Calculated properties

Crystal, Symmetry, Method, Result
kotoite-type cadmium orthoborate, -, r²SCAN, "u_rms(O) along a at 298 K 0.082 angstrom; r.m.s. amplitude of vibration of oxygen parallel to the b axis at 298 K 0.099 angstrom; root mean square atomic displacement (O, ∥ c, 298 K) 0.089 angstrom"
SrTiN2, "P4/nmm, No. 129", AFQMC on cohesion (with the RPA's size correction), AFQMC atomization energy per atom 5.46 eV per atom; correlation fraction of the cohesive energy (E_coh^corr/E_coh) 51 %